DFT results

According to r2SCAN+rVV10 with HSE06 band edges, B1 sodium iodide (110) on yellow thallium iodide (001) has a valence-band edge of NaI above that of TlI of -0.561 eV and a conduction-band edge of NaI above that of TlI of 1.66 eV.